First-principles data

ThTe2 [P-3m1], temperature: 300, mass of: Th, mass: 100.0; Boltzmann equation in PET-MAD, on a structure that the potential relaxed and DFT didn't, with Th's mass set to 100; mean lattice thermal conductivity at 300 K by the Boltzmann equation in a learned potential, with one element's mass changed 7.24 W/(m K); lattice thermal conductivity in its best direction at 300 K by the Boltzmann equation in a learned potential, with one element's mass changed 10.59 W/(m K); lattice thermal conductivity in its worst direction at 300 K by the Boltzmann equation in a learned potential, with one element's mass changed 0.56 W/(m K); ratio of the best direction's lattice thermal conductivity to the worst's at 300 K by the Boltzmann equation in a learned potential, with one element's mass changed 19.01; mean lattice thermal conductivity with one isotope of each element at 300 K by the Boltzmann equation in a learned potential, with one element's mass changed 7.36 W/(m K); mean width of the phonons, as a share of their frequency, at 300 K by the Boltzmann equation in a learned potential, with one element's mass changed 0.68 %